Calculated properties

Task: estimate the PBEsol, at the excited state's structure result for YBO3 (yttrium orthoborate) (space group Cmcm, No. 63).
Answer: depth of Ce³⁺'s 5d level below the conduction band 0.86 eV